Task: estimate the DFT-HSE06 result for C2Sc (No. 15).
Answer: cell volume V (Z = 4) 138.2 Å³ and volume per atom 11.52 Å³

Task: estimate the r²SCAN+U result for CoO5Y2 (No. 62).
Answer: unit cell volume (32 atoms) 419.2 Å³

Q: What does DFT-HSE06 give for Ca3SeTe2 (Immm)?
A: The conventional cell volume is 364.2 Å³, the number of formula units Z is 2 and the volume per atom is 30.35 Å³.

Q: What does PET-OMat-S (machine-learned potential) give for CoNi2Pd3 (No. 12)?
A: The unit cell volume is 159.5 Å³ and the number of formula units Z is 2.

Q: What does DFT-PBEsol give for F6NaTa (No. 225)?
A: The unit cell volume (Z = 4) is 592.8 Å³ and the volume per atom is 18.52 Å³.

Task: estimate the AM05 result for AsPaSe (No. 129) (remark: doubtful).
Answer: conventional cell volume 127.8 Å³ and number of formula units Z 2

Q: What does RPBE give for PdTe2 (No. 164)?
A: The unit cell volume is 77.95 Å³ and the number of formula units Z is 1.

Task: estimate the SevenNet-l3i5 (machine-learned potential) result for Ruddlesden–Popper CdCl4Cs2 (No. 139).
Answer: conventional cell volume 496.6 Å³ and number of formula units Z 2

Q: What does DFT (LDA) give for NbTiS4 (P-3m1)?
A: The unit-cell volume (Z = 1) is 104.7 Å³.

Task: estimate the DFT-r2SCAN result for ClK2O7 (No. 63).
Answer: unit-cell volume (Z = 4) 607.2 Å³

Q: What does DFT-r2SCAN give for Ag3Cu2Pd2 (No. 8)?
A: The cell volume V (Z = 2) is 210.2 Å³.

Task: estimate the r²SCAN+SOC result for Ba2GaSi3 (Pmm2).
Answer: volume of the unit cell (Z = 1) 155.0 Å³

Task: estimate the DFT (LDA) result for Hg2Zn3STe4 (R3m).
Answer: volume of the unit cell (hexagonal axes) 858.6 Å³ and number of formula units Z 3

Q: What does DFT-r2SCAN give for BaCuPt (No. 194)?
A: The volume of the conventional unit cell is 147.7 Å³ and the number of atoms in the cell is 6.

Q: What does DFT-PBEsol give for C3SiV6 (No. 11)?
A: The unit-cell volume is 212.4 Å³ and the number of atoms in the cell is 20.

Q: What does MACE-MPA-0 (machine-learned potential) give for CsIrS2 (No. 166)?
A: The cell volume (hexagonal axes) is 321.0 Å³, the number of atoms in the cell is 12 and the volume per atom is 26.75 Å³.